DFT results

formula; symmetry; functional; peak figure of merit with holes at 900 K for the lattice scaled from 300 K
Mg4ZnSe5; R3m; derived from AMSET without the carriers' screening of phonons (r²SCAN's bands fitted to HSE06's, with spin-orbit coupling), and from the phonons' Boltzmann equation (r²SCAN+rVV10); 0.084